Simulation summary

With PET-OMat-S (machine-learned potential), we obtain for Fe3Ga in Immm a unit cell volume of 97.87 Å³ and a number of formula units Z of 2. With PBEsol, we obtain for orthorhombic Ag<sub>2</sub>Nb<sub>3</sub> in Fmmm, #69 (remark: doubtful: it relaxed to a cell whose proportions differ from the given one's by over 8%) a unit cell volume of 344.1 Å³ and a number of atoms in the cell of 20. Calculations on rhombohedral BiSSbTe<sub>2</sub> in R3m, #160 with LDA yield a conventional cell volume (hexagonal axes) of 434.6 Å³ and a number of atoms in the cell of 15. With r²SCAN, we obtain for monoclinic Ac<sub>4</sub>LaPt<sub>4</sub> in C2/m, #12 a volume of the unit cell (Z = 2) of 535.3 Å³. With r²SCAN+rVV10, we obtain for trigonal Cl<sub>6</sub>Cu<sub>3</sub>Mo in P31m, #157 a unit cell volume of 419.8 Å³ and a number of atoms in the cell of 20. Calculations on Ta3Mo5 in Cmmm with r²SCAN yield a unit cell volume of 262.2 Å³, a number of atoms in the cell of 16 and a volume per atom of 16.39 Å³. With SevenNet-l3i5 (machine-learned potential), we obtain for rhombohedral BiLiO<sub>6</sub>Ti<sub>2</sub> in R3, #146 a unit cell volume (hexagonal axes) of 353.7 Å³ and a number of atoms in the cell of 30. With PBEsol, we obtain for defect chalcopyrite HgIn<sub>2</sub>Te<sub>4</sub> in I-4, #82 a cell volume V (14 atoms) of 482.4 Å³ and a volume per atom of 34.46 Å³. With PBEsol, we obtain for tetragonal Ge<sub>2</sub>W in I4/mmm, #139 a volume of the conventional unit cell of 89.46 Å³ and a number of formula units Z of 2. With PBE, we obtain for trigonal B<sub>2</sub>N<sub>6</sub>Si<sub>3</sub> in P31m, #157 a unit cell volume (11 atoms) of 98.45 Å³. Calculations on tetragonal NaPb in P4/mmm, #123 with PBEsol yield a cell volume of 54.88 Å³, a number of atoms in the cell of 2 and a volume per atom of 27.44 Å³. With PET-OMat-S (machine-learned potential), we obtain for tetragonal AgTe<sub>2</sub>Y in I-42d, #122 a unit-cell volume of 602.0 Å³ and a number of atoms in the cell of 16. Calculations on orthorhombic Fe<sub>5</sub>Mn<sub>5</sub>Si<sub>6</sub> in Amm2, #38 with r²SCAN yield a cell volume V (Z = 2) of 384.6 Å³. Calculations on rhombohedral H<sub>2</sub>Hf<sub>3</sub>N in R-3m, #166 with PBEsol yield a unit-cell volume (hexagonal axes) of 213.5 Å³ and a number of atoms in the cell of 18. Calculations on monoclinic BiSbSe<sub>3</sub> in Cm, #8 with PBE+D3(BJ) yield a volume of the conventional unit cell of 271.9 Å³ and a number of atoms in the cell of 10. Calculations on orthorhombic Be<sub>3</sub>BiN in Pmmm, #47 with PET-OMat-S (machine-learned potential) yield a cell volume V of 65.35 Å³ and a number of formula units Z of 1. With PBE+D3(BJ), we obtain for monoclinic PtS<sub>4</sub>Zr in P2/m, #10 a volume of the unit cell (Z = 1) of 118.3 Å³ and a volume per atom of 19.72 Å³. Calculations on orthorhombic Al<sub>3</sub>BP<sub>4</sub> in Pmm2, #25 with r²SCAN yield a unit cell volume (Z = 1) of 145.2 Å³. With r²SCAN, we obtain for tetragonal Ga<sub>4</sub>Ni<sub>5</sub>V in P4/mmm, #123 a unit cell volume of 119.7 Å³ and a number of formula units Z of 1. With r²SCAN, we obtain for MnHf2TaN5 in P-1 a conventional cell volume of 226.8 Å³ and a number of atoms in the cell of 18. With PBE, we obtain for trigonal HgSSeZn in P3m1, #156 a unit cell volume (4 atoms) of 100.9 Å³. With r²SCAN, we obtain for CuHg in P4/nmm a conventional cell volume (4 atoms) of 66.24 Å³ and a volume per atom of 16.56 Å³. Calculations on rhombohedral Ba<sub>2</sub>HgO<sub>3</sub> in R-3m, #166 with PET-OMat-S+D3(BJ) (machine-learned potential) yield a volume of the unit cell (hexagonal axes) of 416.7 Å³, a number of formula units Z of 3 and a volume per atom of 23.15 Å³. With SevenNet-0 (machine-learned potential), we obtain for wolframite InO<sub>4</sub>Ta a volume of the unit cell of 150.4 Å³, a number of atoms in the cell of 12 and a volume per atom of 12.53 Å³.